Computed values

formula & space group & functional & result \\
\hline
VWMo$_{3}$ & Cmcm, orthorhombic & DFT-r2SCAN & plasma frequency 6.24 eV; rms Fermi velocity 7.16 ×10⁵ m/s; resistivity times mean free path 9.94 ×10⁻¹⁶ Ω m²; lowest plasma frequency 6.02 eV; highest plasma frequency 6.36 eV; resistivity times mean free path along best axis 9.86 ×10⁻¹⁶ Ω m² \\
SrScMg4 & F-43m & DFT-r2SCAN & volume 27 Å³ per atom \\